{"compound": "Fm-3m Pd(100) on P63/mmc LaSeF(10-10)", "method": "r2SCAN+rVV10", "shortest interatomic distance across the interface [Å]": 2.28, "interface dipole potential step ΔV [eV]": 0.685}
{"compound": "Fm-3m Pd(100) on Ia-3 Lu2O3(100)", "method": "r2SCAN+rVV10", "shortest interatomic distance across the interface [Å]": 1.98, "interface dipole potential step ΔV [eV]": 1.68}
{"compound": "P6_3/mmc Dy(0001)/R-3c Ga2O3(0001)", "method": "r2SCAN+rVV10", "shortest interatomic distance across the interface [Å]": 2.30, "interface dipole potential step ΔV [eV]": -0.06}
{"compound": "C2/m Ni3Sn4(100) on I41/a AgTcO4(101)", "method": "r2SCAN+rVV10", "shortest interatomic distance across the interface [Å]": 1.77}
{"compound": "P-43m Cu3TaTe4(100)/F-43m AlP(100)", "method": "r2SCAN+rVV10", "shortest interatomic distance across the interface [Å]": 2.24}
{"compound": "Fm-3m Pt(110)/R-3c AlF3(10-14), coincidence cell 2", "method": "r2SCAN+rVV10", "shortest interatomic distance across the interface [Å]": 2.17, "interface dipole potential step ΔV [eV]": -2.52}
{"compound": "P-3m1 PtSe2(0001) on F-43m CdTe(110)", "method": "r2SCAN+rVV10", "shortest interatomic distance across the interface [Å]": 3.32, "interface dipole potential step ΔV [eV]": 0.172}
{"compound": "Fd-3m ZnGa2O4(100)/P4mm PbTiO3(210)", "method": "r2SCAN+rVV10", "shortest interatomic distance across the interface [Å]": 1.82}
{"compound": "P2_1/m Nb2Se3(10-1)/F-43m TiNiSn(110)", "method": "r2SCAN+rVV10", "shortest interatomic distance across the interface [Å]": 2.29, "interface dipole potential step ΔV [eV]": 0.60}
{"compound": "Fm-3m Pd(111)/R3m GeTe(11-20)", "method": "r2SCAN+rVV10", "shortest interatomic distance across the interface [Å]": 2.31, "interface dipole potential step ΔV [eV]": 0.565}
{"compound": "C2/m Hf2Te(001)/P6_3/mmc TlInS2(10-10)", "method": "r2SCAN+rVV10", "shortest interatomic distance across the interface [Å]": 2.49, "interface dipole potential step ΔV [eV]": -0.18}
{"compound": "R-3m Pt3Te4(0001)/Pnma YF3(101)", "method": "r2SCAN+rVV10", "shortest interatomic distance across the interface [Å]": 3.03, "interface dipole potential step ΔV [eV]": -0.32}